Simulation summary

According to r2SCAN+rVV10, Ba(H2PO2)2 in Ccce, no. 68 has an average Ba Bader charge of 1.70 e, an average H Bader charge of -0.59 e, an average P Bader charge of 3.43 e and an average O Bader charge of -1.55 e.

At the r²SCAN level, Rb4Cd2PbSn in Amm2, no. 38 shows an average Rb Bader charge of 0.70 e, an average Cd Bader charge of -0.29 e, an average Pb Bader charge of -1.11 e and an average Sn Bader charge of -1.11 e.

At the r²SCAN level, Ca2La2Pt3 in R-3m shows an average Ca Bader charge of 1.34 e, an average La Bader charge of 1.40 e and an average Pt Bader charge of -1.83 e.

At the r²SCAN level, Ca3Ga2Sn4 in C2/m shows an average Ca Bader charge of 1.38 e, an average Ga Bader charge of -0.32 e and an average Sn Bader charge of -0.87 e.

At the r²SCAN level, Ac4Rh3 in C2/m, no. 12 shows an average Ac Bader charge of 1.27 e and an average Rh Bader charge of -1.70 e.

According to r2SCAN+rVV10, CsThSe2Cl in P21/m has an average Cs Bader charge of 0.83 e, an average Th Bader charge of 2.31 e, an average Se Bader charge of -1.20 e and an average Cl Bader charge of -0.75 e.

At the r²SCAN level, Mg2ZnIn2 in Amm2, no. 38 shows an average Mg Bader charge of 1.47 e, an average Zn Bader charge of -0.77 e and an average In Bader charge of -1.08 e.

At the r²SCAN level, Sr4InGa2 in R-3m, no. 166 shows an average Sr Bader charge of 1.23 e, an average In Bader charge of -1.11 e and an average Ga Bader charge of -1.90 e.